| formula | space group | method | result |
|---|---|---|---|
| NbO₂ | Pbca | DFT (PBEsol) | unit cell volume (24 atoms) 275.2 Å³ |
| Ag₃Cl₆Ru | P6₃/m | r²SCAN+rVV10 | unit cell volume (Z = 4) 857.6 Å³ |